With r2SCAN, we obtain for ScMnRh2 (Fm-3m, no. 225) a magnetization of 0.86 T and a spin polarization ratio at the Fermi level of 44 %.